potarite (PdHg)
functional: r²SCAN
remark: without LO-TO splitting
top optical phonon: 154 cm-1

Hf2Co2Au (P4/mbm)
functional: PET-OMat-S (machine-learned potential)
lowest optical phonon at the zone centre (negative if imaginary): 69.66 cm⁻¹

W5Ru3 (Pm)
functional: PBEsol+SOC
density of states within about 0.2 eV of the Fermi level: 0.854 states/eV per atom

Ti5NiGa4 (P4/mmm), (110) surface, 7.8 Å film
functional: HSE
calculated band gap: 0.0 eV

F-43m GaN(111)A/P63/mmc YCuO2(11-20) junction
functional: r2SCAN+rVV10
work of separation: 2.52 J/m²
shortest distance across: 1.88 Å
interface dipole: -0.139 eV

Sc3Nb (Pmm2)
functional: r²SCAN
remark: metallic, and in good metals electrons carry most of the heat
bulk over shear modulus: 2.09
longitudinal sound speed: 5.49 km/s
transverse sound speed: 2.96 km/s
mean sound speed: 3.31 km/s
Debye temperature: 350 K
minimum lattice thermal conductivity: 0.80 W/(m K)

CaNiRhAs2 (I-4m2)
functional: r²SCAN
electrons per atom (filled shells, Ni 3d): 8.9
band centre from the Fermi level (filled shells, Ni 3d): -2.02 eV
electrons per atom (filled shells, Rh 4d): 8.5
band centre from the Fermi level (filled shells, Rh 4d): -3.06 eV
electrons per atom (filled shells, As 4s): 1.7
band centre from the Fermi level (filled shells, As 4s): -12.17 eV

C18H14CuN8O8S2 (P-1)
functional: HSE
calculated least direct gap: 2.75 eV

Pd2ThSe2 (P-3m1)
functional: r²SCAN
density: 9.08 g/cm³
energy above competing phases: 147 meV/atom
cohesive energy: 4.93 eV/atom

ScGe3 (Cmcm), (001) surface, 7.6 Å film
functional: HSE
remark: doubtful: it includes the strain energy of another functional's geometry
surface energy: 1.0 J/m2

CoVO4 (C2/m)
functional: r2SCAN+U
mean phonon frequency (Co): 348 cm-1
mean phonon frequency (V): 376 cm-1
mean phonon frequency (O): 499 cm-1

Cc Ga2S3(010)/R-3m CuInO2(11-20) junction
functional: r2SCAN+rVV10
shortest distance across: 1.90 Å

Ni2AgAu (P2/m)
functional: GGA-PBEsol
remark: without LO-TO splitting
top optical phonon: 255 cm-1

BaF3 (P21/m)
functional: r²SCAN
elastic constant (C11): 84.8 GPa
elastic constant (C12): 17.3 GPa
elastic constant (C13): 36.8 GPa
elastic constant (C22): 111 GPa
elastic constant (C23): 55.8 GPa
elastic constant (C33): 65.0 GPa

Rh7In (Fm-3m)
functional: r²SCAN
unscreened plasma energy of free electrons: 7.30 eV
plasmonic quality −ε1/ε2 at 633 nm: 1.4
sunlight absorbed by an opaque piece: 20 %
daylight through a 10 nm film: 17 %
mean interband ε2 from 800 to 2500 nm: 60

Fe2InI6Cl2 (P1)
functional: HSE
calculated band gap: 1.2 eV